{"compound": "L10 PdPt", "method": "DFT-PBE", "unit cell volume [Å³]": 30.82, "number of atoms in the cell": 2}
{"compound": "AgGeIO6", "space_group": "P312", "method": "r2SCAN+rVV10", "unit cell volume (Z = 1) [Å³]": 113.5, "volume per atom [Å³]": 12.61}
{"compound": "Bi4Se3S3", "space_group": "R3m", "method": "r2SCAN+rVV10", "unit cell volume (hexagonal axes) [Å³]": 826.2, "number of formula units Z": 3}
{"compound": "CrMnPtGa", "space_group": "F-43m", "method": "DFT (r2SCAN)", "unit cell volume [Å³]": 230.6, "number of atoms in the cell": 16, "volume per atom [Å³]": 14.41}
{"compound": "vacancy-ordered double perovskite Rb2SnBr6", "space_group": "Fm-3m", "method": "DFT (LDA)", "unit cell volume (36 atoms) [Å³]": 1119}
{"compound": "Y5RuIr4", "space_group": "P4/mmm", "method": "DFT (r2SCAN)", "unit cell volume (10 atoms) [Å³]": 198.5}
{"compound": "EuCu4Al8", "space_group": "I4/mmm", "method": "DFT (r2SCAN)", "unit cell volume [Å³]": 395.2, "number of formula units Z": 2}
{"compound": "MgNi2Ga", "space_group": "Fm-3m", "method": "DFT (r2SCAN)", "unit cell volume (Z = 4) [Å³]": 199.9}
{"compound": "ThP2", "space_group": "P4/nmm", "method": "DFT (r2SCAN)", "unit cell volume [Å³]": 132.2, "number of atoms in the cell": 6}
{"compound": "Mo7W2Ir3Pt3Al9", "space_group": "P1", "method": "hybrid DFT (HSE06)", "unit cell volume [Å³]": 360.4, "number of formula units Z": 1}
{"compound": "CsRb3Pt2Sb4", "space_group": "Amm2", "method": "MACE-MPA-0 (machine-learned potential)", "unit cell volume (20 atoms) [Å³]": 759.0}
{"compound": "CsCl-type LaIn", "space_group": "Pm-3m", "method": "DFT-PBEsol", "unit cell volume [Å³]": 59.02, "number of atoms in the cell": 2, "volume per atom [Å³]": 29.51}
{"compound": "Li2Mg4Ni9P3", "space_group": "P-3m1", "method": "DFT (r2SCAN)", "unit cell volume [Å³]": 220.7, "number of atoms in the cell": 18}
{"compound": "CdBH5", "space_group": "C2/c", "method": "DFT-PBEsol", "unit cell volume [Å³]": 268.5, "number of formula units Z": 4}
{"compound": "NaInSe2", "space_group": "R-3m", "method": "DFT (r2SCAN)", "unit cell volume (hexagonal axes, 12 atoms) [Å³]": 289.0, "volume per atom [Å³]": 24.08}
{"compound": "Ba2ScSnO6", "space_group": "Fm-3m", "method": "LAK", "unit cell volume [Å³]": 590.6, "number of formula units Z": 4}
{"compound": "Hg4SiS6", "space_group": "Cc", "method": "hybrid DFT (HSE06)", "unit cell volume [Å³]": 1059, "number of formula units Z": 4}
{"compound": "tetragonal WSi2", "method": "revPBE+D3", "unit cell volume [Å³]": 78.00, "number of formula units Z": 2}
{"compound": "KSePTe", "space_group": "Cc", "method": "DFT-PBEsol", "unit cell volume [Å³]": 571.7, "number of atoms in the cell": 16, "volume per atom [Å³]": 35.73}
{"compound": "Sr2HfSnO6", "space_group": "Fm-3m", "method": "MACE-MPA-0 (machine-learned potential)", "unit cell volume (40 atoms) [Å³]": 557.9}
{"compound": "ThZr2N4", "space_group": "Pnma", "method": "hybrid DFT (HSE06)", "unit cell volume [Å³]": 372.4, "number of formula units Z": 4, "volume per atom [Å³]": 13.30}
{"compound": "CH4O2Se", "space_group": "P21", "method": "r2SCAN+D4", "unit cell volume [Å³]": 174.9, "number of formula units Z": 2}
{"compound": "GaAlAsSb", "space_group": "P3m1", "method": "DFT-PBEsol", "unit cell volume [Å³]": 102.7, "number of formula units Z": 1, "volume per atom [Å³]": 25.69}
{"compound": "MgZnSSe", "space_group": "P3m1", "method": "PET-OMAD-S (machine-learned potential)", "unit cell volume [Å³]": 89.81, "number of atoms in the cell": 4}
{"compound": "PtP2", "space_group": "C2/c", "method": "DFT (r2SCAN)", "unit cell volume [Å³]": 202.3, "number of atoms in the cell": 12, "volume per atom [Å³]": 16.86}
{"compound": "Y2ZrC3", "space_group": "P-3m1", "method": "mBEEF", "unit cell volume [Å³]": 90.86, "number of formula units Z": 1}
{"compound": "IrPtSi2", "space_group": "Pmc21", "method": "DFT (r2SCAN)", "unit cell volume (Z = 2) [Å³]": 117.0, "volume per atom [Å³]": 14.63}
{"compound": "zincblende AlP", "method": "PBE+D3(BJ)", "unit cell volume [Å³]": 162.3, "number of formula units Z": 4, "volume per atom [Å³]": 20.28}
{"compound": "Ru2BiO6", "space_group": "P-31m", "method": "DFT (r2SCAN)", "unit cell volume [Å³]": 113.2, "number of formula units Z": 1, "volume per atom [Å³]": 12.58}
{"compound": "SnCdSSe", "space_group": "R3m", "method": "DFT-PBE", "unit cell volume (hexagonal axes) [Å³]": 290.7, "number of formula units Z": 3}
{"compound": "CuAgHgSnTe4", "space_group": "I-4", "method": "DFT (r2SCAN)", "unit cell volume (Z = 2) [Å³]": 512.6, "volume per atom [Å³]": 32.04}
{"compound": "CoMn2O6", "space_group": "P42/mnm", "method": "r2SCAN+U", "unit cell volume (18 atoms) [Å³]": 162.4, "volume per atom [Å³]": 9.020}